First-principles data

| formula | symmetry | method | remark | result |
|---|---|---|---|---|
| film of monoclinic TaAs2(20-1) on trigonal BaMg2P2(10-11) | - | r2SCAN+rVV10 | this method failed a lab check: work of separation | work per unit area to separate the interface into two free surfaces 0.88 J/m^2 |
| Li2SnGeS4 | I-42m, no. 121 | G0W0 from r2SCAN (with r2SCAN's spin-orbit coupling added) | - | calculated direct QP gap (G₀W₀+SOC) 2.62 eV; calculated direct QP gap minus fundamental QP gap (G_0W_0, SOC included) 0.05 eV |
| sodium cobalt fluoride NaCoF3 | Pnma, no. 62 | HSE | - | calculated energy band gap 5.08 eV |
| Zr2MnNi3 intermetallic | P6_3/mmc, no. 194 | r²SCAN | - | formation energy -0.35 eV per atom |